Computed values

crystal  space group  functional  result
dittmarite-type KMgPO4·H2O  -  r2SCAN+rVV10  unit-cell volume 214.0 Å³; number of formula units Z 2; volume per atom 10.70 Å³
Cu-Au-Ag-Sn compound CuAuAgSn2  P3m1, No. 156  LDA  unit-cell volume 96.26 Å³; number of atoms in the cell 5; volume per atom 19.25 Å³
potassium strontium uranium selenide (KSr2USe5)  Immm, No. 71  r2SCAN+rVV10  unit-cell volume (18 atoms) 595.6 Å³
Mg-Co-In compound MgCo4In3  P4/mmm, No. 123  HSE06  unit-cell volume (8 atoms) 113.6 Å³; volume per atom 14.20 Å³
zirconium tantalum carbide (ZrTa2C2)  Immm, No. 71  r²SCAN  unit-cell volume 139.5 Å³; number of formula units Z 2; volume per atom 13.95 Å³
As2 Ba1 Mn4 Te2  I4/mmm, No. 139  r2SCAN+rVV10  unit-cell volume (Z = 2) 455.0 Å³; volume per atom 25.28 Å³
Hg3 Mg2 Se1 Te4  Immm, No. 71  r²SCAN  unit-cell volume 533.2 Å³; number of formula units Z 2
AlScN2  P-4m2  PET-OMat-S (machine-learned potential)  unit-cell volume 50.33 Å³; number of formula units Z 1; volume per atom 12.58 Å³
Ge1 O8 Si3  P312, No. 149  rigid-ion Morse (force field)  unit-cell volume 422.7 Å³; number of formula units Z 2; volume per atom 17.61 Å³
Br1 Eu2 N1  P-3m1, No. 164  r²SCAN  unit-cell volume (Z = 1) 89.40 Å³
Cu2 In2 S1 Se1 Te2  C2, No. 5  r2SCAN+D3(BJ)-ATM  unit-cell volume 417.5 Å³; number of formula units Z 2
titanium chromium oxide (TiCrO3)  R3c, No. 161  PET-OMat-S (machine-learned potential)  unit-cell volume (hexagonal axes, 30 atoms) 331.3 Å³
ZnAl2Se2S2  P2  PET-OMat-S (machine-learned potential)  unit-cell volume 159.5 Å³; number of atoms in the cell 7; volume per atom 22.78 Å³
Li2MgGeS4  I-4  r²SCAN  unit-cell volume (Z = 2) 334.6 Å³; volume per atom 20.91 Å³
U-Co-Ga compound UCoGa5  P4/mmm, No. 123  r²SCAN  unit-cell volume (7 atoms) 128.7 Å³
LaFeNi2  P63/mmc  r²SCAN  unit-cell volume (Z = 2) 143.1 Å³; volume per atom 17.89 Å³
Rh-Cu-Al compound Rh3CuAl4  P4/mmm, No. 123  r²SCAN  unit-cell volume (8 atoms) 105.1 Å³
Hg3Te2S  Imm2  r2SCAN+rVV10  unit-cell volume 377.3 Å³; number of atoms in the cell 12; volume per atom 31.44 Å³
strontium scandium aluminum oxide (Sr4ScAl3O10)  Pnc2, No. 30  r²SCAN  unit-cell volume (Z = 2) 470.9 Å³
Ti2O  P42/mnm  r²SCAN  unit-cell volume 73.32 Å³; number of formula units Z 2
VRuNi2Si5  Imm2  r²SCAN  unit-cell volume 247.5 Å³; number of formula units Z 2; volume per atom 13.75 Å³
fcc tin  -  r²SCAN  unit-cell volume 109.6 Å³; number of atoms in the cell 4; volume per atom 27.41 Å³
Pd-Ag compound PdAg3  Pmmn, No. 59  PBEsol  unit-cell volume (8 atoms) 128.6 Å³; volume per atom 16.07 Å³
Br2 Cd3 Cl2 F2  Fmmm, No. 69  PET-OMAD-S+D3(BJ) (machine-learned potential)  unit-cell volume 986.4 Å³; number of atoms in the cell 36